r2SCAN+rVV10 run on CaPb2SnCl8 (P2/m) finished: field gradient Vzz (Sn) = 3.23 ×10²¹ V/m², field gradient's asymmetry (Sn) = 0.31
r2SCAN+rVV10 run on Na2AgCuCl4 (Pmn2_1) finished: field gradient Vzz (Cu) = 7.14 ×10²¹ V/m², field gradient's asymmetry (Cu) = 0.32, quadrupole coupling size (Cu) = 38.0 MHz, highest NQR line (Cu) = 19.3 MHz
r²SCAN run on Mg2NiPd (P4/mmm) finished: field gradient Vzz (Mg) = -0.40 ×10²¹ V/m², field gradient's asymmetry (Mg) = 0.51, quadrupole coupling size (Mg) = 1.91 MHz, highest NQR line (Mg) = 0.546 MHz, field gradient Vzz (Ni) = 0.92 ×10²¹ V/m², field gradient's asymmetry (Ni) = 0.00
r2SCAN+rVV10 run on Ca3AuSn3Bi2 (P-62m) finished: field gradient Vzz (Ca) = -0.26 ×10²¹ V/m², field gradient's asymmetry (Ca) = 0.64, quadrupole coupling size (Ca) = 0.258 MHz, highest NQR line (Ca) = 0.053 MHz, field gradient Vzz (Sn) = 9.73 ×10²¹ V/m², field gradient's asymmetry (Sn) = 0.86
r2SCAN+U run on RbBa2Ni2F9 (R3m) finished: field gradient Vzz (Rb) = 1.37 ×10²¹ V/m², field gradient's asymmetry (Rb) = 0.00, quadrupole coupling size (Rb) = 4.42 MHz, highest NQR line (Rb) = 2.21 MHz
r²SCAN run on Ti2Zn3 (I4/mmm) finished: field gradient Vzz (Ti) = 1.70 ×10²¹ V/m², field gradient's asymmetry (Ti) = 0.00, quadrupole coupling size (Ti) = 10.1 MHz, highest NQR line (Ti) = 2.17 MHz
r²SCAN run on HgGe(PO4)2 (C2/m) finished: field gradient Vzz (Ge) = 2.20 ×10²¹ V/m², field gradient's asymmetry (Ge) = 0.88, quadrupole coupling size (Ge) = 10.4 MHz, highest NQR line (Ge) = 1.63 MHz, field gradient Vzz (P) = -0.82 ×10²¹ V/m², field gradient's asymmetry (P) = 0.67
r²SCAN run on Y2AgO2 (I4/mmm) finished: field gradient Vzz (Ag) = 15.7 ×10²¹ V/m², field gradient's asymmetry (Ag) = 0.00, field gradient Vzz (Y) = 2.63 ×10²¹ V/m², field gradient's asymmetry (Y) = 0.00, field gradient Vzz (O) = 1.03 ×10²¹ V/m², field gradient's asymmetry (O) = 0.00
r²SCAN run on ordered Cs1.5K0.5CrO4 (P-3m1) finished: field gradient Vzz (K) = -1.36 ×10²¹ V/m², field gradient's asymmetry (K) = 0.00, quadrupole coupling size (K) = 1.99 MHz, highest NQR line (K) = 0.993 MHz, field gradient Vzz (Cr) = -1.03 ×10²¹ V/m², field gradient's asymmetry (Cr) = 0.00
r²SCAN run on Sc6Mg2CO (Fm-3m) finished: field gradient Vzz (O) = 0.00 ×10²¹ V/m²
r²SCAN run on In3Ga9Al2 (Immm) finished: field gradient Vzz (Al) = 0.97 ×10²¹ V/m², field gradient's asymmetry (Al) = 0.16, quadrupole coupling size (Al) = 3.42 MHz, highest NQR line (Al) = 1.02 MHz
r²SCAN run on Au6Sn2Sb (C2/m) finished: field gradient Vzz (Sn) = -12.1 ×10²¹ V/m², field gradient's asymmetry (Sn) = 0.39, field gradient Vzz (Sb) = -8.23 ×10²¹ V/m², field gradient's asymmetry (Sb) = 0.63, quadrupole coupling size (Sb) = 108 MHz, highest NQR line (Sb) = 30.4 MHz
r2SCAN+rVV10 run on Na3Ac2NpTe6 (C2/m) finished: field gradient Vzz (Ac) = 3.77 ×10²¹ V/m², field gradient's asymmetry (Ac) = 0.44
r2SCAN+U run on NaCrSi2O6 (C2/c) finished: field gradient Vzz (Na) = 1.33 ×10²¹ V/m², field gradient's asymmetry (Na) = 0.18, quadrupole coupling size (Na) = 3.35 MHz, highest NQR line (Na) = 1.68 MHz, field gradient Vzz (Cr) = 0.77 ×10²¹ V/m², field gradient's asymmetry (Cr) = 0.12
r²SCAN run on Ti4PdBi2 (I4/mcm) finished: field gradient Vzz (Ti) = 2.39 ×10²¹ V/m², field gradient's asymmetry (Ti) = 0.01, quadrupole coupling size (Ti) = 14.3 MHz, highest NQR line (Ti) = 3.06 MHz, field gradient Vzz (Pd) = 1.31 ×10²¹ V/m², field gradient's asymmetry (Pd) = 0.38
r2SCAN+rVV10 run on FrLiCdS2 (I-4m2) finished: field gradient Vzz (Fr) = -4.00 ×10²¹ V/m², field gradient's asymmetry (Fr) = 0.00, field gradient Vzz (Li) = -0.021 ×10²¹ V/m², field gradient's asymmetry (Li) = 0.00, quadrupole coupling size (Li) = 0.021 MHz, highest NQR line (Li) = 0.010 MHz
r²SCAN run on CaPdF4 (I4/mcm) finished: field gradient Vzz (Ca) = 2.14 ×10²¹ V/m², field gradient's asymmetry (Ca) = 0.00, quadrupole coupling size (Ca) = 2.11 MHz, highest NQR line (Ca) = 0.453 MHz, field gradient Vzz (F) = 12.6 ×10²¹ V/m², field gradient's asymmetry (F) = 0.32
r²SCAN run on LaNiAl2 (Cmcm) finished: field gradient Vzz (La) = 16.8 ×10²¹ V/m², field gradient's asymmetry (La) = 0.82, quadrupole coupling size (La) = 83.8 MHz, highest NQR line (La) = 16.7 MHz, field gradient Vzz (Ni) = 2.24 ×10²¹ V/m², field gradient's asymmetry (Ni) = 0.77
r2SCAN+rVV10 run on TlCeHgTe3 (Cmcm) finished: field gradient Vzz (Tl) = -4.57 ×10²¹ V/m²
r²SCAN run on Sr4Al6CrO16 (I-4m2) finished: field gradient Vzz (Sr) = 11.3 ×10²¹ V/m², field gradient's asymmetry (Sr) = 0.07, quadrupole coupling size (Sr) = 83.5 MHz, highest NQR line (Sr) = 13.9 MHz, field gradient Vzz (Cr) = -1.23 ×10²¹ V/m², field gradient's asymmetry (Cr) = 0.00
r²SCAN run on Sr2CrPt3As4 (P-4m2) finished: field gradient Vzz (Sr) = 1.04 ×10²¹ V/m², field gradient's asymmetry (Sr) = 0.42, quadrupole coupling size (Sr) = 7.68 MHz, highest NQR line (Sr) = 1.26 MHz, field gradient Vzz (Cr) = -1.42 ×10²¹ V/m², field gradient's asymmetry (Cr) = 0.94
r2SCAN+rVV10 run on C32H20B2F20P2 (P-1) finished: field gradient Vzz (B) = 0.82 ×10²¹ V/m², field gradient's asymmetry (B) = 0.79, quadrupole coupling size (B) = 0.805 MHz, highest NQR line (B) = 0.443 MHz, field gradient Vzz (P) = -3.34 ×10²¹ V/m², field gradient's asymmetry (P) = 0.93
r2SCAN+rVV10 run on Ba2ThS6 (P4_2/nmc) finished: field gradient Vzz (Ba) = 5.54 ×10²¹ V/m², field gradient's asymmetry (Ba) = 0.77, quadrupole coupling size (Ba) = 31.6 MHz, highest NQR line (Ba) = 17.3 MHz, field gradient Vzz (Th) = 8.57 ×10²¹ V/m², field gradient's asymmetry (Th) = 0.00
r²SCAN run on La2CoPt3Si4 (P-4m2) finished: field gradient Vzz (La) = 4.69 ×10²¹ V/m², quadrupole coupling size (La) = 23.3 MHz, highest NQR line (La) = 5.00 MHz, field gradient Vzz (Co) = -3.33 ×10²¹ V/m², field gradient's asymmetry (Co) = 0.00
r²SCAN run on Lu(IO3)F2 (C2) finished: field gradient Vzz (Lu) = -13.3 ×10²¹ V/m², field gradient's asymmetry (Lu) = 0.56, quadrupole coupling size (Lu) = 1124 MHz, highest NQR line (Lu) = 233 MHz, field gradient Vzz (I) = -57.6 ×10²¹ V/m², field gradient's asymmetry (I) = 0.04
r²SCAN run on LiMgHf2Rh4 (R-3m) finished: field gradient Vzz (Li) = -0.01 ×10²¹ V/m², field gradient Vzz (Mg) = 0.06 ×10²¹ V/m², field gradient's asymmetry (Mg) = 0.00, quadrupole coupling size (Mg) = 0.305 MHz, highest NQR line (Mg) = 0.092 MHz, field gradient Vzz (Hf) = 0.19 ×10²¹ V/m²
r²SCAN run on RbBaPdF6 (Imma) finished: field gradient Vzz (Rb) = -4.85 ×10²¹ V/m², field gradient's asymmetry (Rb) = 0.31, quadrupole coupling size (Rb) = 15.7 MHz, highest NQR line (Rb) = 7.96 MHz, field gradient Vzz (Ba) = -10.5 ×10²¹ V/m², field gradient's asymmetry (Ba) = 0.58
r²SCAN run on Rh2HfGa (P4/mmm) finished: field gradient Vzz (Rh) = -3.24 ×10²¹ V/m², field gradient's asymmetry (Rh) = 0.43, field gradient Vzz (Hf) = -4.75 ×10²¹ V/m², field gradient's asymmetry (Hf) = 0.00, quadrupole coupling size (Hf) = 387 MHz, highest NQR line (Hf) = 82.9 MHz
r²SCAN run on ScIrAl5 (P4/mmm) finished: field gradient Vzz (Sc) = -0.60 ×10²¹ V/m², field gradient's asymmetry (Sc) = 0.00, quadrupole coupling size (Sc) = 3.19 MHz, highest NQR line (Sc) = 0.683 MHz
r²SCAN run on Zr4NbZn3 (P4/mmm) finished: field gradient Vzz (Nb) = 6.55 ×10²¹ V/m², field gradient's asymmetry (Nb) = 0.00, quadrupole coupling size (Nb) = 50.7 MHz, highest NQR line (Nb) = 8.45 MHz
r²SCAN run on La3In4Ga2 (C2/m) finished: field gradient Vzz (Ga) = 0.73 ×10²¹ V/m², field gradient's asymmetry (Ga) = 0.61, quadrupole coupling size (Ga) = 3.02 MHz, highest NQR line (Ga) = 1.60 MHz
r2SCAN+U run on YNiNpO6 (P-31c) finished: field gradient Vzz (O) = -3.66 ×10²¹ V/m², field gradient's asymmetry (O) = 0.67, quadrupole coupling size (O) = 2.27 MHz, highest NQR line (O) = 0.634 MHz